Calculated properties

With LDA, we obtain for cubic perovskite BaNbO3 a cell volume (Z = 1) of 66.03 Å³ and a volume per atom of 13.21 Å³.
Calculations on tetragonal PrMo2Si2C [P4/mmm] with r2SCAN+rVV10 yield a cell volume (Z = 1) of 96.54 Å³.